Calculated properties

Compound & Space group & Functional & Result \\
\hline
Ca4S3 & R-3m & DFT (LDA) & conventional cell volume (hexagonal axes) 507.1 Å³; number of atoms in the cell 21 \\
VSi & P213 & vdW-DF-C09 & conventional cell volume (Z = 4) 105.0 Å³; volume per atom 13.12 Å³ \\
monoclinic SnPb2Si3Ge6 & Cm, no. 8 & DFT (PBEsol) & conventional cell volume 612.1 Å³; number of formula units Z 2 \\
orthorhombic Sr4AuHg3 & Pmm2, no. 25 & SevenNet-0 (machine-learned potential) & conventional cell volume (Z = 1) 269.8 Å³; volume per atom 33.73 Å³ \\
monoclinic Cu2In3Sb2 & C2/m, no. 12 & HSE12 & conventional cell volume 312.5 Å³; number of atoms in the cell 14 \\
stishovite (silica) & P42/mnm, no. 136 & DFT (PBEsol) & conventional cell volume (6 atoms) 47.38 Å³ \\
rhombohedral Mn2FeAsO6 & R3, no. 146 & PBE0 & conventional cell volume (hexagonal axes) 316.2 Å³; number of formula units Z 3 \\
cubic Hf4BC3 & Pm-3m, no. 221 & SevenNet-0 (machine-learned potential) & conventional cell volume (8 atoms) 103.7 Å³ \\